1. CoPtNi₂ (110) surface in No. 99, 7.4 Å film: EAM (force field) surface energy 2.26 J/m2
2. Zn₃Al₆SiP₄Se₈ (105) surface in No. 121: r2SCAN meta-GGA (remark: may be polar) surface energy 0.78 J/m2
3. GdAl3 in Pm-3m, (210) surface: r2SCAN meta-GGA surface energy 1.17 J/m2
4. Sc₄NbN₅ (310) surface in No. 87: r2SCAN meta-GGA surface energy 1.45 J/m2
5. Fe₂Pt₃Al (20-1) surface in No. 10: r2SCAN meta-GGA surface energy 1.73 J/m2
6. Zr₂Co₃Ga (10-13) surface in No. 194: r2SCAN meta-GGA surface energy 2.05 J/m2
7. Th₂Hg₃Sn₃ (001) surface in No. 47: r2SCAN meta-GGA surface energy 0.86 J/m2
8. B₄As₃P (100) surface in No. 31: r²SCAN+rVV10 surface energy 1.62 J/m2
9. Nb₇VO₂₀ (110) surface in No. 71: r2SCAN meta-GGA surface energy 0.52 J/m2
10. Na₄PbSi₂Se₆ (010) surface in No. 5: r²SCAN+rVV10 surface energy 0.37 J/m2
11. TiReB₃ (151) surface in No. 63: DFT (PBEsol) surface energy 2.85 J/m2
12. TiWFe2Os2Al2 in I-42d, (103) surface, no spin: r2SCAN meta-GGA surface energy 3.35 J/m2